DFT results

Zn<sub>3</sub>Sb<sub>4</sub>O<sub>6</sub>F<sub>6</sub> in #217 by r2SCAN shifted to the HSE06 gap -> direct absorption onset at α = 10 μm⁻¹ 5.30 eV, α at 589 nm (direct transitions only) 0.00 per μm, theoretical maximum power conversion efficiency of a 0.5 μm thick solar cell from direct absorption 0.0 %
W<sub>2</sub>Ru<sub>5</sub>Ag in #38 by DFT (PBEsol) -> DOS within ~0.2 eV of E<sub>F</sub> 0.784 states/eV per atom, shear modulus (VRH average) 158.1 GPa, Hill-averaged Young's modulus 404.9 GPa, Hill-averaged Poisson ratio 0.281, longitudinal wave speed c<sub>L</sub> in a polycrystal 6.004 km/s, transverse wave speed c<sub>T</sub> in a polycrystalline solid 3.314 km/s
β-germanium nitride in #176, N-site vacancy, site 6h at 0.33 0.3 0.25 by r2SCAN with HSE06 band edges -> transition level ε(0/+) measured from the VBM 2.33 eV, transition level ε(0/+) measured down from the CBM 1.37 eV, transition level ε(−/0) measured from the VBM 2.38 eV, transition level ε(−/0) measured down from the CBM 1.32 eV, transition level ε(2−/−) measured from the VBM 3.53 eV, transition level ε(2−/−) measured down from the CBM 0.17 eV
magnesium telluride in #216, Li on the Mg site by r2SCAN+rVV10 with HSE06 band edges (remark: further charges may be stable) -> ZPL (e⁻ capture at q = 0) 2.43 eV, reorganization energy for electron capture by the q = 0 defect 0.58 eV, mean energy of the phonons coupled to electron capture by a center of charge 0 25 meV, HR factor S, lower limit (e⁻ capture, charge state 0) 23.4, classical activation energy for non-radiative electron capture by a centre of charge 0 1.48 eV, luminescence peak if a centre of charge 0 captures an electron radiatively 1.85 eV
AlB2-type zirconium diboride by r2SCAN meta-GGA -> imaginary part of the interband dielectric function at 0.5 eV 20, imaginary part of the interband dielectric function at 0.75 eV 25, imaginary part of the interband dielectric function at 1 eV 28, imaginary part of the interband dielectric function at 1.25 eV 28, imaginary part of the interband dielectric function at 1.5 eV 27, imaginary part of the interband dielectric function at 2 eV 22
C<sub>12</sub>H<sub>14</sub>CaN<sub>2</sub>O<sub>8</sub> in #12 by r2SCAN+rVV10 -> hole DOS effective mass 2.1 m0, effective density of states for holes at T = 300 K 7.5e+19 per cm³, energy offset between the first and second valence bands 0.27 eV
spinel Dy<sub>2</sub>CdS<sub>4</sub> by HSE06 hybrid DFT -> optical permittivity ε<sub>opt</sub> 5.35, optical index n 2.31, optical birefringence 0.000, sub-bandgap reflectance 0.157, electronic polarizability volume 24.7 Å³ per formula unit
monoclinic calcium rhodium hafnium oxide Ca2RhHfO6 in P21/c, 600 K by r2SCAN meta-GGA -> grain-interior phonon thermal conductivity parallel to a at 100 nm grain size 2.3 W m-1 K-1, κ<sub>L</sub> ∥ b (within one 100 nm grain) 2.3 W m-1 K-1, c-axis κ<sub>ph</sub> within one 100 nm crystallite 2.4 W m-1 K-1
melt-quenched amorphous aluminum hafnium oxide (Hf/(Al+Hf) = 0.5) by r2SCAN+rVV10 (remark: a learned potential made the glass; this method failed its lab check; its conductivities tend to be low) -> Allen–Feldman κ at 100 K 0.377 W m-1 K-1, Allen–Feldman κ at 150 K 0.562 W m-1 K-1, Allen–Feldman κ at 200 K 0.711 W m-1 K-1, Allen–Feldman κ at 250 K 0.825 W m-1 K-1, Allen–Feldman κ at 400 K 1.02 W m-1 K-1, Allen–Feldman κ at 500 K 1.08 W m-1 K-1
Y<sub>6</sub>Te<sub>2</sub>S in #12 by r2SCAN+rVV10 -> volume-normalised absorption cross-section of a small spherical particle in water over 400–700 nm 23 μm²/μm³, volume-normalised absorption cross-section of a small spherical particle in water over 700–1350 nm 7.3 μm²/μm³
La<sub>3</sub>SiN in #127 by r2SCAN+rVV10 -> 450 nm reflectance 45 %, 550 nm reflectance 45 %, 633 nm reflectance 43 %, 650 nm reflectance 43 %
BaPuS<sub>3</sub> in #62 by r2SCAN+rVV10 -> avg. Bader charge (Ba) 1.52 e, avg. Bader charge (Pu) 1.96 e, avg. Bader charge (S) -1.16 e
Ca2Cu6Ge5 in I4/mmm by r2SCAN meta-GGA -> L* (CIELAB colour) 71, color coordinate a* 20, CIELAB b* (+ yellow, − blue) 13, CIELAB chroma C* 23
Ba<sub>3</sub>Zn<sub>4</sub>Ge<sub>2</sub> in #12 by PET-MAD-S 1.6 (machine-learned potential) -> cell volume per atom 28 Å^3/atom
mitrofanovite Pt<sub>3</sub>Te<sub>4</sub> in #166, N on the Te site (site 2 of 2), 1 in 16 by r2SCAN meta-GGA -> DOS within ~0.4 eV of E<sub>F</sub> 0.337 states/eV per atom
ordered K<sub>0.5</sub>Rb<sub>0.5</sub>CdSbCl<sub>6</sub> in #5 by DFT (PBEsol) -> cell volume per atom 31 Å^3/atom
InGa7As8 in F-43m, Pr on In's site, in the growth that favours it most by r2SCAN with HSE06 band edges -> formation energy in the +2 charge state with the Fermi level at the valence band maximum 3.09 eV, formation energy in the 0 charge state with the Fermi level at the valence band maximum 2.68 eV
L12 CrPd3 in Pm-3m by DFT (PBEsol) (remark: not the ground state) -> DOS within ~0.2 eV of E<sub>F</sub> 1.331 states/eV per atom, mean magnitude of the group velocity on the Fermi surface 2.479 10⁵ m/s, degree of spin polarisation around E<sub>F</sub> 57.99 %, largest local magnetic moment (spin contribution) 2.715 Bohr magnetons
C7H6ClN3O4S2 in P1 by r2SCAN+D3(BJ)-ATM (remark: doubtful: the cell isn't fully relaxed) -> ΔE<sub>f</sub> -0.4 eV per atom
MnSc<sub>2</sub>O in #160 by r2SCAN meta-GGA -> crystallographic density D<sub>x</sub> 4.386 g cm⁻³, mean nearest-neighbour (NN) spacing 2.408 Å, a-axis lattice constant 3.096 Å, lattice constant c 22.00 Å, average Mn-site bond length (12 nearest neighbors) 3.006 Å
TiV2O4 in Fd-3m, (311) surface by r2SCAN+rVV10 (remark: may be polar) -> surface formation energy 1.8 J/m2
CuMgF<sub>4</sub> in #140 by r2SCAN+U -> cell volume per atom 10 Å^3/atom
Mo3RhAl4 in Cmmm by HISS -> computed band gap 0.0 eV
MnFeCoAl in #216 by r2SCAN meta-GGA -> volume-normalised absorption cross-section of a small spherical particle in water over 400–700 nm 12 μm²/μm³, volume-normalised absorption cross-section of a small spherical particle in water over 700–1350 nm 3.3 μm²/μm³
KGeO<sub>6</sub>I in #149 by OFR2 -> cell volume per atom 15 Å^3/atom
TaNiRuZn in #216 by r2SCAN meta-GGA -> cell volume per atom 14 Å^3/atom
TiPtSn(100) (F-43m) contacted by MnAl(001) (P4/mmm) by r2SCAN+rVV10 with HSE06 band edges (remark: this method failed a lab check: a barrier's change between two metals on one substrate) -> φ<sub>Bn</sub> 0.73 eV, φ<sub>Bp</sub> 0.47 eV
La<sub>2</sub>Cu<sub>4</sub>ZnAl<sub>3</sub> in #115 by r2SCAN meta-GGA -> L* (CIELAB colour) 78, color coordinate a* 5, CIELAB b* (+ yellow, − blue) 0.00, CIELAB chroma C* 5
CsGeSb in #156 by WC -> min. optical phonon freq. at Γ (imag. as negative) 63.28 1/cm
Sr<sub>5</sub>Cu<sub>2</sub>O<sub>8</sub> in #139 by r2SCAN meta-GGA -> B/G 2.23, longitudinal elastic wave velocity (v<sub>l</sub>) 5.60 km/s, shear wave velocity 2.97 km/s, Debye-averaged speed of sound 3.32 km/s, Debye temp. 409 K, minimum lattice contribution to the thermal conductivity 1.1 W m-1 K-1
SrSn<sub>2</sub>I<sub>6</sub> in #12 by r2SCAN+rVV10 -> 11 component of the elastic stiffness tensor in Voigt notation 20.7 GPa, 12 component of the elastic stiffness tensor in Voigt notation 9.8 GPa, 13 component of the elastic stiffness tensor in Voigt notation 10.4 GPa, 22 component of the elastic stiffness tensor in Voigt notation 26.8 GPa, 23 component of the elastic stiffness tensor in Voigt notation 9.1 GPa, 33 component of the elastic stiffness tensor in Voigt notation 21.6 GPa
Sc2SnO2 in I4/mmm, 119Sn Mössbauer spectrum by r2SCAN meta-GGA -> Sn isomer shift relative to CaSnO<sub>3</sub> or SnO<sub>2</sub> 2.26 mm/s, ΔE<sub>Q</sub>(Sn) 2.66 mm/s, principal EFG component V<sub>zz</sub> at the Sn site -32.1 ×10²¹ V/m², Sn quadrupolar asymmetry parameter η<sub>Q</sub> 0.00